First-principles data

B20 AlPt in P2₁3 by MACE-MPA-0 (machine-learned potential) => cell volume (8 atoms) 117.3 Å³